Simulation summary

Calculations on ScGaN2 in R-3m with PET-MAD-S 1.6 (machine-learned potential) yield a cell volume (hexagonal axes, 12 atoms) of 124.0 Å³. Calculations on Cr6Ga3CN2 in Cmcm with DFT (r2SCAN) yield a cell volume of 558.7 Å³, a number of formula units Z of 4 and a volume per atom of 11.64 Å³. Calculations on NiCuAl3 in P3m1 with SevenNet-l3i5 (machine-learned potential) yield a cell volume of 71.74 Å³, a number of formula units Z of 1 and a volume per atom of 14.35 Å³. Calculations on VNi in P4/mmm with hybrid DFT (HSE06) yield a cell volume of 22.94 Å³, a number of atoms in the cell of 2 and a volume per atom of 11.47 Å³. With DFT (r2SCAN), we obtain for NbCoSi in F-43m a cell volume (Z = 4) of 175.6 Å³. With DFT (r2SCAN), we obtain for Fe5AlSi4 in P4/mmm a cell volume (Z = 1) of 103.6 Å³ and a volume per atom of 10.36 Å³. Calculations on Ca2LaCd2Ge2O8(AsO4) in Ibca with DFT (r2SCAN) yield a cell volume of 2112 Å³ and a number of atoms in the cell of 160. Calculations on rhombohedral cesium triiodogermanate with TPSS yield a cell volume (hexagonal axes, Z = 3) of 673.0 Å³ and a volume per atom of 44.87 Å³. Calculations on K3Mo4O12 in C2/m with r2SCAN+U yield a cell volume (76 atoms) of 1374 Å³. With r2SCAN+SOC, we obtain for Pt2PdSi in Fmmm a cell volume (Z = 8) of 463.6 Å³ and a volume per atom of 14.49 Å³. Calculations on Ta2NbSiC4 in P3m1 with DFT-PBEsol yield a cell volume of 103.9 Å³ and a number of formula units Z of 1. Calculations on Pb2SnTiO6 in P4mm with MACE-MPA-0 (machine-learned potential) yield a cell volume (Z = 1) of 138.2 Å³. Calculations on NiPdGe2 in P21/m with DFT (r2SCAN) yield a cell volume of 115.1 Å³ and a number of formula units Z of 2. Calculations on NaBiTeSe in R3m with r2SCAN+rVV10 yield a cell volume (hexagonal axes) of 351.0 Å³ and a number of formula units Z of 3. Calculations on SrFeGe in P4/nmm with SevenNet-0 (machine-learned potential) (remark: not the ground state) yield a cell volume (Z = 2) of 160.4 Å³. Calculations on LiGaNCl in R3m with PBE+D3(BJ) yield a cell volume (hexagonal axes, Z = 3) of 158.1 Å³. Calculations on TeBiBr in P3m1 with PET-OMat-S+D3(BJ) (machine-learned potential) yield a cell volume (3 atoms) of 103.2 Å³. With SevenNet-l3i5 (machine-learned potential), we obtain for Mg5S2Se2Te in Imm2 a cell volume of 530.8 Å³, a number of formula units Z of 2 and a volume per atom of 26.54 Å³. With DFT (r2SCAN), we obtain for La2MnPt9 in P4/mmm a cell volume (12 atoms) of 210.4 Å³. With DFT-PBE, we obtain for SmZnSi in P4/nmm a cell volume of 126.1 Å³ and a number of atoms in the cell of 6. With MACE-MPA-0 (machine-learned potential), we obtain for cubic Ba2BiTaO6 in Fm-3m a cell volume of 659.4 Å³ and a number of formula units Z of 4. Calculations on NaCl-type aluminium arsenide with PET-MAD-S 1.6 (machine-learned potential) yield a cell volume of 146.5 Å³ and a number of formula units Z of 4. With DFT-PBEsol, we obtain for Zn4Te3S in P-43m a cell volume of 204.7 Å³ and a number of atoms in the cell of 8. With r2SCAN+rVV10, we obtain for Cs2MnI4 in I-42m a cell volume (14 atoms) of 645.4 Å³.